Calculated properties

Crystal	Symmetry	Case	Theory	Remark	Result	experiment
Mo$_2$IrPt	Pmm2, no. 25	-	r2SCAN meta-GGA	-	ρλ figure of merit along the worst transport axis 14.0 ×10⁻¹⁶ Ω m²	-
YbAgSb	Pnma, no. 62	-	HSE06 hybrid DFT	-	bandgap calculated with spin–orbit coupling (SOC) 0.00 eV	-
amorphous 80TeO$_2$–15Li$_2$O–5Nb$_2$O$_5$ (mol%)	-	-	r2SCAN+rVV10	a learned potential made the glass	ion-clamped dielectric constant 4.23; static dielectric constant 22.4	-
TaPd$_2$Se$_3$	P2$_1$/m, no. 11	-	r2SCAN+rVV10	-	ε″ (interband, 3 eV) 11; ε″ (interband, 5 eV) 6.5	-
Ti$_2$AgAu	Pmm2, no. 25	(1,1) superlattice	r2SCAN meta-GGA	-	magnetic moment per atom 0.61 Bohr magnetons per atom	-
WNi3Rh	P21/m	-	r2SCAN meta-GGA	metallic, and in good metals electrons carry most of the heat	bulk/shear modulus ratio 3.03; longitudinal elastic wave velocity (v$_l$) 5.51 km/s; shear wave velocity 2.64 km/s; average elastic wave velocity v$_m$ 2.96 km/s; Θ$_D$ 385 K; κ$_L$,min 1.1 W m⁻¹ K⁻¹	-
CuIn$_6$Bi	P4/mmm, no. 123	-	HSE06 hybrid DFT	-	calculated band gap 0.00 eV	-
amorphous SiO$_2$–AgRu interface	-	-	r2SCAN with HSE06 band edges	a learned potential made the glass; doubtful	hole injection barrier 5.29 eV	-
cubic KTO	-	starting from the Pm-3m structure	WC	-	calculated band gap 2.15 eV	band gap 3.57 eV (cubic perovskite, electroreflectance)
CeIrAlH$_2$	P6$_3$/mmc, no. 194	-	r2SCAN meta-GGA	-	ρλ figure of merit along the worst transport axis 26.6 ×10⁻¹⁶ Ω m²	-
Ti$_5$Nb$_5$Si$_6$	Cm, no. 8	neutral Si monovacancy ($\mathrm{V_{Si}}$) (site 1 of 4), 48-atom simulation cell, with respect to the elemental phases	HSE06 hybrid DFT	doubtful: it includes the strain energy of another functional's geometry	defect formation energy 4.13 eV	-
Rh$_2$CuGe(100) surface	Fm$\bar{3}$m, no. 225	half a layer of CuGe termination above 2 Rh	r2SCAN meta-GGA	-	outward relaxation of surface Cu atoms relative to the slab center 0.00 Å; outward relaxation of surface Ge atoms relative to the slab center -0.31 Å	-